DFT results

crystal, theory, valence offset (film less substrate) [eV], conduction offset (film less substrate) [eV]
cubic BaSnO3(110)/SiO2(100) [P41212] stack, r2SCAN+rVV10 with HSE06 band edges, 1.44, -3.53